First-principles data

r²SCAN run on PdPtCu14 (space group Amm2) finished: n(Pd 4d) per atom summed over filled states = 9.5, occupied Pd 4d band center relative to the Fermi level = -3.20 eV, n(Pt 5d) per atom summed over filled states = 9.2, occupied Pt 5d band center relative to the Fermi level = -3.46 eV, n(Cu 3d) per atom summed over filled states = 9.8, occupied Cu 3d band center relative to the Fermi level = -2.85 eV
r2SCAN+rVV10 run on monoclinic Rb2Nb3Br9 (space group C2/m, No. 12) finished: distance to the convex hull = 0.0 meV atom⁻¹, crystal binding energy relative to isolated atoms = 3.88 eV/atom, theoretical density = 4.62 g/cc
r²SCAN run on amorphous Ni63Zr37 (remark: a learned potential made the glass; this method failed its lab check) finished: total thermal conductivity κ_tot at T = 300 K = 4.99 W/mK, thermal conductivity (electronic, 300 K) = 4.28 W/mK, κ_lat at T = 300 K = 0.71 W/mK
r²SCAN run on triclinic PtAuF6 (space group P-1, No. 2) finished: [01−1]-direction electron mass = 2.5 m0, electron effective mass along an axis tilted 4 degrees from [011] = 21 m0
r²SCAN run on L12 MnPt3 (space group Pm-3m) finished: D(E_F) with spin-orbit interaction = 0.74 per eV per atom, cohesive energy including spin-orbit coupling = 5.16 eV/atom
r2SCAN+rVV10 run on rhombohedral Ba8Te4Se3S (space group R-3m, No. 166) finished: n(Ba 5p) per atom summed over filled states = 6.0, occupied Ba 5p band center relative to the valence band maximum = -12.39 eV, n(Te 5s) per atom summed over filled states = 1.8, occupied Te 5s band center relative to the valence band maximum = -9.16 eV, n(Te 5p) per atom summed over filled states = 5.4, occupied Te 5p band center relative to the valence band maximum = -0.84 eV
r²SCAN run on monoclinic Sr3Ga2N4 (space group C2/c, No. 15), temperature: 300 K finished: lattice thermal conductivity κ_L in the a direction = 4.1 W/mK, lattice contribution to the b-axis thermal conductivity = 3.9 W/mK, c-axis phonon thermal conductivity k_ph = 4.3 W/mK
r²SCAN run on tetragonal Mn2Si (space group I4/mmm, No. 139) finished: stiffness coefficient c11 = 328 GPa, stiffness coefficient c12 = 31.7 GPa, stiffness coefficient c13 = 50.3 GPa, stiffness coefficient c33 = 181 GPa, stiffness coefficient c44 = 119 GPa, stiffness coefficient c66 = 35.7 GPa
r²SCAN run on Ca3Rh (space group Pnma), (010) surface, 9.3 Å film finished: mean nearest-neighbor separation = 2.896 Å, distance between the top and bottom atomic planes of the slab = 8.028 Å, separation of the closest pair of atoms = 2.878 Å
r²SCAN run on monoclinic ZrNi3Zn9 (space group C2/m, No. 12) finished: spectral width of the indefinite-permittivity range = 0.00 eV, interband ε_2 averaged over 800–2500 nm = 55
r²SCAN run on orthorhombic LaAg3 (space group Pmmn, No. 59) finished: plasma frequency ω_p = 3.61 eV, root-mean-square Fermi velocity = 4.99 ×10⁵ m/s, product of resistivity and mean free path = 20.1 ×10⁻¹⁶ Ω m², minimum plasma energy ħω_p = 3.06 eV, maximum plasma energy ħω_p = 3.96 eV, resistivity scaling figure of merit ρλ for the best axis = 17.0 ×10⁻¹⁶ Ω m²
r²SCAN run on hexagonal Hf4AlGeN2 (space group P-6m2, No. 187) finished: reflectance (λ = 450 nm) = 54 %, reflectance (λ = 550 nm) = 49 %, reflectance (λ = 633 nm) = 52 %, reflectance (λ = 650 nm) = 53 %
r²SCAN run on hexagonal BaSrHg4 (space group P6/mmm, No. 191) finished: Fermi-level DOS projected onto Ba 5d orbitals (per eV per Ba atom) = 1.03, Fermi-level DOS projected onto Sr 4d orbitals (per eV per Sr atom) = 1.02, Fermi-level DOS projected onto Hg 5d orbitals (per eV per Hg atom) = 0.009
r²SCAN run on tetragonal TiPdZn (space group I4mm, No. 107) finished: magnetic moment = 0.00 μ_B/atom
r2SCAN with HSE06 band edges run on La3In/c-BN (110) interface (remark: this method failed its lab check) finished: n-type SBH = 2.76 eV, p-type SBH = 3.02 eV
CAM-B3LYP run on orthorhombic YAsS (space group Pnma, No. 62), Se substitutional on S, 1-in-16 replacement (remark: doubtful: the cells may be in different spin or electronic states, so their differences needn't come from the stated change) finished: computed largest gap near E_F = 1.996 eV, computed energy of the lowest unoccupied state relative to the highest occupied state = 1.996 eV
HSE06+MBD (on r2SCAN+D3's structures) run on monoclinic N3S3Cl3 (space group P21/m, No. 11), scheme: MBD, parts: molecules finished: lattice energy at the HSE06+MBD level = 56.8 kJ/mol
r2SCAN+rVV10 shifted to the HSE06 gap run on tetragonal NaMg2InSe4 (space group I-42m, No. 121) finished: lowest photon energy with direct absorption coefficient α_dir ≥ 1 μm⁻¹ = 3.04 eV, computed onset energy in excess of the band gap E_g = 0.02 eV, lowest photon energy with direct absorption coefficient α_dir ≥ 10 μm⁻¹ = 3.77 eV, direct contribution to the absorption coefficient at 589 nm = 0.00 per μm, limiting efficiency of a 0.5-micrometre-thick solar cell based on the direct absorption spectrum = 4.1 %
r2SCAN+rVV10 run on orthorhombic SbSe (space group Pbcm, No. 57) finished: heat of formation = -0.21 eV/atom
HSE run on non-crystalline HfO2, O-site vacancy, site-to-site average (remark: this method missed its lab check; a learned potential made the glass; only 6 of 12 sites gave a value) finished: vertical trap level above the valence band edge for q = -1 → -2 = 5.66 eV, unrelaxed charge transition level, energy below E_CBM, -1 → -2 in the -1 geometry = -0.02 eV
HSE run on orthorhombic MoAsP (space group Pca21, No. 29), biaxially strained by +2% in the (001) plane, cell otherwise fixed finished: computed bandgap energy = 0.00 eV
HSE run on tetragonal Li2EuGeS4 (space group I-42m, No. 121), biaxially strained by +1.5% in the (100) plane, cell otherwise fixed finished: magnetic moment = 0.88 μ_B/atom
r2SCAN+rVV10 run on triclinic Tl2EuP2S7 (space group P-1, No. 2) finished: D(E_F) with spin-orbit interaction = 0.36 per eV per atom
r2SCAN+U run on NiCo(TeO3)2 (space group C2) finished: N_v at 300 K = 5e+19 per cm³, VB1–VB2 splitting in the spin channel of the VBM = 0.19 eV, absolute VBM↑–VBM↓ separation = 0.43 eV
r²SCAN run on orthorhombic Ga4SnS7 (space group Pmn21, No. 31) finished: electron band mass = 1.10 m0
r²SCAN run on monoclinic PrIO5 (space group C2/c, No. 15) finished: theoretical density = 5.53 g/cc, E_compound − E_competing phases = 58 meV atom⁻¹
r²SCAN run on tetragonal Zr2Ni2GaSb (space group I-42d, No. 122) finished: harmonic mean of the directional hole effective masses = 0.790 m0
r²SCAN run on cubic Mn2Ge (space group Fm-3m, No. 225) finished: largest site-resolved magnetic moment = 3.98 Bohr magnetons, saturation magnetisation μ_0M_s = 0.00 T, ferromagnetic stabilization energy relative to the lowest competing magnetic order = -265 meV per magnetic atom
r²SCAN run on tetragonal Sc5Pt4Al (space group P4/mmm, No. 123) finished: cell volume per atom = 18.1 Å³ per atom
r2SCAN+U run on monoclinic Fr3UBr6 (space group P21/c, No. 14) finished: saturation magnetisation μ_0M_s = 0.073 T
r²SCAN run on ScPd2Ga/AlN (0001) interface finished: interfacial energy per unit area (γ_int) = 1.55 J/m²
r2SCAN+rVV10 run on Cmcm InBr (010) on top of P63/mmc MoTe2 (0001), coincidence cell 2 finished: W_sep = 0.340 J/m², shortest film–substrate distance = 3.60 Å, interfacial dipole energy = -0.218 eV